Calculated properties

With PBEsol, we obtain for zinc-blende GaAs [F-43m] a volume of the conventional unit cell of 181.2 Å³ and a number of formula units Z of 4.
With r2SCAN, we obtain for Pt₅Rh [P-62m] a volume of the conventional unit cell (6 atoms) of 90.89 Å³.
Calculations on La₅Y₃Bi₄As₂Te₂ [Cm] with r2SCAN yield a volume of the conventional unit cell of 1039 Å³, a number of formula units Z of 2 and a volume per atom of 32.46 Å³.
With r2SCAN, we obtain for Re₂O₇ [P2₁2₁2₁] a volume of the conventional unit cell of 1059 Å³, a number of formula units Z of 8 and a volume per atom of 14.71 Å³.
With PBEsol+U, we obtain for MoO2Se [P4/mmm] a volume of the conventional unit cell (4 atoms) of 71.01 Å³.
With PBEsol, we obtain for LaCuGa₃ [I4mm] a volume of the conventional unit cell (10 atoms) of 187.7 Å³.
Calculations on θ-Al₂Cu with PBEsol yield a volume of the conventional unit cell (Z = 4) of 173.8 Å³ and a volume per atom of 14.48 Å³.
Calculations on Ba₂Ni [C2/m] with r2SCAN+rVV10 yield a volume of the conventional unit cell (12 atoms) of 520.6 Å³.
With r2SCAN+rVV10, we obtain for PtTiF7 [I4/mmm] a volume of the conventional unit cell (Z = 4) of 482.0 Å³ and a volume per atom of 13.39 Å³.
With LDA, we obtain for α-Ta₂C a volume of the conventional unit cell (Z = 1) of 40.35 Å³ and a volume per atom of 13.45 Å³.
Calculations on Cd₅Se₄Te [Imm2] with Stillinger-Weber (force field) yield a volume of the conventional unit cell of 577.2 Å³ and a number of formula units Z of 2.
With r2SCAN, we obtain for CuPtPSe₂ [Cmc2₁] a volume of the conventional unit cell (20 atoms) of 370.4 Å³.